First-principles data

* Ag1 Cl6 Th1 Tl1 (P-31c): r2SCAN+rVV10 (remark: has imaginary modes) most imaginary phonon frequency -13 cm-1, highest phonon frequency 293 cm-1
* Li6Nb2O7 (P-1): r2SCAN meta-GGA (remark: has imaginary modes) most imaginary phonon frequency -53 cm-1, highest phonon frequency 815 cm-1, highest longitudinal phonon frequency at gamma 814 cm-1
* N2 Ti1 W1 (P4/mmm): r2SCAN meta-GGA (remark: has imaginary modes) most imaginary phonon frequency -320 cm-1, highest phonon frequency 648 cm-1
* Mo1 O6 Sr2 Ta1 (I4/m): r2SCAN+U (remark: has imaginary modes) most imaginary phonon frequency -53 cm-1, highest phonon frequency 838 cm-1
* Ag1 As1 Se2 (R-3m): r2SCAN meta-GGA (remark: has imaginary modes) most imaginary phonon frequency -95 cm-1
* La2Cu2O5 (Pbam): r2SCAN meta-GGA (remark: has imaginary modes) most imaginary phonon frequency -34 cm-1, highest phonon frequency 632 cm-1, highest longitudinal phonon frequency at gamma 632 cm-1
* Cl5 O6 Si2 Sm3 (C2/m): r2SCAN meta-GGA (remark: has imaginary modes) most imaginary phonon frequency -99 cm-1, highest phonon frequency 1141 cm-1, highest longitudinal phonon frequency at gamma 1141 cm-1
* MgHfO3 (magnesium hafnate) (Pnma): r2SCAN meta-GGA (remark: has imaginary modes) most imaginary phonon frequency -132 cm-1, highest phonon frequency 769 cm-1
* Ca3V2O8 (calcium orthovanadate) (R-3m): r2SCAN meta-GGA (remark: has imaginary modes) most imaginary phonon frequency -121 cm-1, highest phonon frequency 1012 cm-1, highest longitudinal phonon frequency at gamma 1012 cm-1